Simulation summary

1. triclinic C3H11N11O3 (P-1, triclinic): r2SCAN+rVV10 shifted to the HSE06 gap index of refraction at 589 nm along a principal axis tilted 10° from a 1.56, RI at 589 nm (25° from the c axis) 1.80, n (λ = 589 nm, E at 43° to b) 1.83
2. orthorhombic CdSeO4 (Pmn21, orthorhombic): HSE06 hybrid DFT computed minimum direct band gap 4.41 eV, computed Eg (with SOC) 4.23 eV
3. monoclinic Sr2ZnGa3 intermetallic (Cm, monoclinic): r2SCAN meta-GGA Vzz at the Zn nucleus 2.66 ×10²¹ V/m², (Vxx − Vyy)/Vzz at the Zn site 0.35, magnitude of e²qQ/h at the Zn site 7.86 MHz, max. NQR freq. (Zn) 2.30 MHz
4. 9R perovskite BaSiO3: r2SCAN meta-GGA K/G 1.57, vl 6.80 km s⁻¹, sound velocity vT (shear mode) 3.99 km s⁻¹, vm 4.43 km s⁻¹, Debye temperature 578 K, minimum phonon thermal conductivity 1.6 W/(m·K)
5. tetragonal Ti2Co4CuRh intermetallic (P4/mmm, tetragonal), superlattice with 1/1 periodicity: TM density of states within about 0.4 eV of the Fermi energy 0.925 states/eV per atom, spin polarization near the Fermi level -40.71 %, maximum local spin moment 0.900 μB
6. monoclinic lead tin mercury telluride PbSn2HgTe4 (P2/m, monoclinic): DFT (PBEsol) ΔEf -0.24 eV per atom
7. orthorhombic InAlPSb (Pmm2, orthorhombic), -3% (001) biaxial strain, out-of-plane dimension fixed: PBEsol+D3(BJ) strain-induced change in total energy 22.92 meV per atom, avg. in-plane stress (+ = tension) -4.949 GPa
8. monoclinic Sr2SnGeSe4 (P2/m, monoclinic): r2SCAN+rVV10 minimum Ge–Se interatomic distance 2.94 Å, minimum Sn–Se interatomic distance 3.01 Å, minimum Sr–Se interatomic distance 3.05 Å
9. rhombohedral Y3Pd2Al7 intermetallic (R-3m, rhombohedral): r2SCAN meta-GGA lattice parameter a 5.485 Å, unit-cell parameter c 25.96 Å, density 4.924 g cm⁻³, ⟨dNN⟩ 2.744 Å
10. tetragonal lanthanum nickel ruthenium germanide La2Ni3RuGe4 (P-4m2, tetragonal): r2SCAN meta-GGA Vzz at the La nucleus -1.72 ×10²¹ V/m², (Vxx − Vyy)/Vzz at the La site 0.67, magnitude of e²qQ/h at the La site 8.56 MHz, max. NQR freq. (La) 1.75 MHz, Vzz at the Ru nucleus -1.72 ×10²¹ V/m², (Vxx − Vyy)/Vzz at the Ru site 0.00
11. orthorhombic Ag2HgGeSe2Te2 (Fmm2, orthorhombic), -3% uniaxial strain parallel to [100]: DFT (PBEsol) softest optical mode frequency at q = 0 (negative if unstable) 15.10 cm^-1
12. (010) orthorhombic BaBiO2I surface (Cmcm, orthorhombic), outermost layer half a layer of I, subsurface Ba and Bi: r2SCAN meta-GGA outward relaxation of surface I atoms relative to the slab center -0.25 Å
13. orthorhombic Ga2SeTe2 (Imm2, orthorhombic), +2% (001) biaxial strain: r2SCAN meta-GGA softest optical mode frequency at q = 0 (negative if unstable) 50.55 cm^-1, average electronic part of the relative permittivity 8.168, n∞ (orientational average) 2.858
14. orthorhombic ScAsS3 (Pnma, orthorhombic): r2SCAN+SOC (remark: The undoped crystal's own electrons and holes change the coefficient by 10 μV/K or more up to 10¹⁸ per cm³ at 900 K, and the second set's often at heavier doping and lower temperature too. Those values hang on the gap, and on giving electrons and holes the same relaxation time. r2SCAN usually makes a gap too narrow. HSE06 gives these bands a gap of 1.58 eV) intrinsic conductivity per unit relaxation time (σ/τ) at T = 600 K 0.00057 ×10¹⁸ per Ω m s, intrinsic conductivity per unit relaxation time (σ/τ) at T = 900 K 0.028 ×10¹⁸ per Ω m s
15. tetragonal barium gallium germanide Ba2Ga3Ge5 (P-4m2, tetragonal): r2SCAN meta-GGA mean Bader charge on barium atoms 1.27 e, mean Bader charge on gallium atoms -0.17 e, mean Bader charge on germanium atoms -0.40 e
16. tetragonal Rh4AgGa5 intermetallic (P4/mmm, tetragonal): r2SCAN meta-GGA (remark: metallic, and in good metals electrons carry most of the heat) K/G 3.72, vl 4.64 km s⁻¹, sound velocity vT (shear mode) 2.07 km s⁻¹, vm 2.33 km s⁻¹, Debye temperature 286 K, minimum phonon thermal conductivity 0.83 W/(m·K)